LiMgN in P4$_{2}$/mmc, no. 131 by r2SCAN => volume of the conventional unit cell 183.4 Å³, number of atoms in the cell 18, volume per atom 10.19 Å³
CoMn$_{7}$ in Fm$\bar{3}$m, no. 225 by TM (remark: doubtful) => volume of the conventional unit cell (Z = 4) 332.6 Å³